We ran r2SCAN on NiRhCu6 [P4/mmm] and found that its unit cell volume (8 atoms) is 93.54 Å³ and its volume per atom is 11.69 Å³. When rhombohedral WV$_3$Zr$_2$ [R$\bar{3}$m] is calculated with r2SCAN, the unit cell volume (hexagonal axes, Z = 3) is 307.6 Å³.